Task: estimate the r2SCAN+rVV10 result for LaAuO$_{2}$ in No. 63.
Answer: volumetric mass density 8.82 g/cm^3, energy relative to competing phases 206 meV/atom and cohesive energy per atom 5.70 eV atom⁻¹

Q: What does r2SCAN+rVV10 give for AgSn$_{5}$As$_{3}$P in No. 160?
A: The volumetric mass density is 6.86 g/cm^3, the energy relative to competing phases is 49 meV/atom, the cohesive energy per atom is 3.33 eV atom⁻¹ and the DOS(E$_{F}$) is 0.35 per eV per atom.

Q: What does r2SCAN give for LaPd$_{3}$Au$_{2}$ in No. 191?
A: The volumetric mass density is 12.11 g/cm^3, the cohesive energy per atom is 4.50 eV atom⁻¹ and the DOS(E$_{F}$) is 0.38 per eV per atom.

Q: What does r2SCAN give for CaEr$_{2}$Hg$_{6}$ in No. 166?
A: The volumetric mass density is 12.29 g/cm^3, the energy relative to competing phases is 19 meV/atom and the DOS(E$_{F}$) is 0.44 per eV per atom.

Q: What does r2SCAN+rVV10 give for V2O2F in C2/m?
A: The volumetric mass density is 4.86 g/cm^3, the cohesive energy per atom is 6.01 eV atom⁻¹ and the DOS(E$_{F}$) is 0.128 per eV per atom.

Task: estimate the r2SCAN result for ScTaB4 in Pmmm.
Answer: volumetric mass density 7.95 g/cm^3, cohesive energy per atom 7.06 eV atom⁻¹ and DOS(E$_{F}$) 0.10 per eV per atom

Task: estimate the PBEsol result for CsK2CuSi4 in Ama2.
Answer: volumetric mass density 2.73 g/cm^3

Q: What does r2SCAN+rVV10 give for K2PbH2S3 in P1?
A: The volumetric mass density is 3.38 g/cm^3, the energy relative to competing phases is 36 meV/atom and the cohesive energy per atom is 3.18 eV atom⁻¹.

Q: What does r2SCAN give for LiLa$_{2}$AsO$_{6}$ in No. 12?
A: The volumetric mass density is 6.63 g/cm^3 and the cohesive energy per atom is 5.78 eV atom⁻¹.

Q: What does r2SCAN give for LiIr$_{2}$Sn in No. 225?
A: The volumetric mass density is 14.46 g/cm^3 and the DOS(E$_{F}$) is 0.234 per eV per atom.

Task: estimate the r2SCAN+rVV10 result for NaRh2As2 in Pnma.
Answer: volumetric mass density 6.40 g/cm^3, energy relative to competing phases 11 meV/atom, cohesive energy per atom 4.36 eV atom⁻¹ and DOS(E$_{F}$) 0.29 per eV per atom

Task: estimate the r2SCAN result for ScNb$_{3}$B$_{8}$ in No. 191.
Answer: volumetric mass density 6.09 g/cm^3, cohesive energy per atom 6.94 eV atom⁻¹ and DOS(E$_{F}$) 0.25 per eV per atom

Task: estimate the PBE result for ScPd2Pb in Fm-3m.
Answer: volumetric mass density 10.28 g/cm^3, energy relative to competing phases 16 meV/atom, cohesive energy per atom 4.27 eV atom⁻¹ and DOS(E$_{F}$) 0.49 per eV per atom

Q: What does PBE give for NiP$_{2}$ in No. 166 (spin polarization neglected)?
A: The volumetric mass density is 4.40 g/cm^3, the cohesive energy per atom is 4.18 eV atom⁻¹ and the DOS(E$_{F}$) is 0.39 per eV per atom.
In the lab, NiP2 (C2/c) shows a density of 4.576 g/cm³ (x-ray).

Q: What does r2SCAN give for Ac$_{2}$PtHg$_{4}$In$_{4}$ in No. 123?
A: The volumetric mass density is 10.71 g/cm^3, the cohesive energy per atom is 2.72 eV atom⁻¹ and the DOS(E$_{F}$) is 0.42 per eV per atom.

Task: estimate the r2SCAN result for GdAu in Pm-3m.
Answer: volumetric mass density 12.40 g/cm^3, energy relative to competing phases 38 meV/atom, cohesive energy per atom 4.57 eV atom⁻¹ and DOS(E$_{F}$) 0.53 per eV per atom

Q: What does r2SCAN give for Ca$_{3}$Y(BO$_{3}$)$_{3}$ in No. 40?
A: The volumetric mass density is 3.31 g/cm^3 and the cohesive energy per atom is 6.60 eV atom⁻¹.

Task: estimate the r2SCAN+U result for CsCr$_{2}$F$_{6}$ in No. 5.
Answer: volumetric mass density 3.55 g/cm^3 and energy relative to competing phases 61 meV/atom

Q: What does r2SCAN give for NiPdBi$_{2}$ in No. 164?
A: The volumetric mass density is 11.56 g/cm^3, the cohesive energy per atom is 3.46 eV atom⁻¹ and the DOS(E$_{F}$) is 0.57 per eV per atom.

Q: What does r2SCAN give for Ho3HfN4 in Pm-3m?
A: The volumetric mass density is 11.26 g/cm^3 and the DOS(E$_{F}$) is 0.13 per eV per atom.

Task: estimate the r2SCAN+rVV10 result for La$_{3}$NiCl$_{3}$ in No. 221.
Answer: volumetric mass density 4.84 g/cm^3, cohesive energy per atom 4.80 eV atom⁻¹ and DOS(E$_{F}$) 1.146 per eV per atom

Q: What does r2SCAN+rVV10 give for BaAuBi in No. 187?
A: The volumetric mass density is 9.23 g/cm^3, the energy relative to competing phases is 27 meV/atom, the cohesive energy per atom is 3.75 eV atom⁻¹ and the DOS(E$_{F}$) is 0.09 per eV per atom.

Task: estimate the r2SCAN result for W5SiB2 in I4/mcm.
Answer: volumetric mass density 15.97 g/cm^3, energy relative to competing phases -13 meV/atom, cohesive energy per atom 7.38 eV atom⁻¹ and DOS(E$_{F}$) 0.48 per eV per atom

Task: estimate the r2SCAN result for TiRhZn2 in Fm-3m.
Answer: volumetric mass density 8.39 g/cm^3, energy relative to competing phases 119 meV/atom, cohesive energy per atom 3.69 eV atom⁻¹ and DOS(E$_{F}$) 0.42 per eV per atom